DFT results

r2SCAN+rVV10 run on Pmn21 Cu2HgSiS4(110) on Pnma SrIn2O4(001) finished: work of separation = 0.771 J/m², shortest distance across = 1.85 Å, interface dipole = 0.669 eV